[PET-OMAD-S (machine-learned potential)] orthorhombic CHf2N3Nb2 in Pmmm: volume = 11.1 Å^3/atom
[r²SCAN] orthorhombic disodium trisilicate (Na2Si3O7) in Aem2: volume = 14.0 Å^3/atom